Computed values

mBEEF gives V2S3 [R-3c] a volume of the conventional unit cell (hexagonal axes, Z = 6) of 467.4 Å³ and a volume per atom of 15.58 Å³.
PBE+D3 predicts that In2GaP2As [Imm2] has a unit cell volume of 302.1 Å³, a number of atoms in the cell of 12 and a volume per atom of 25.18 Å³.